[DFT-r2SCAN] BaPd2P4 [I4/mmm]: Drude plasma energy ħΩ_p = 2.85 eV, rms Fermi velocity ⟨v_F²⟩^(1/2) = 5.03 ×10⁵ m/s, bulk resistivity × electron mean free path = 32.0 ×10⁻¹⁶ Ω m², min. plasma freq. = 2.54 eV, maximum plasma frequency = 2.99 eV, resistivity–mean free path product along the best axis = 29.5 ×10⁻¹⁶ Ω m²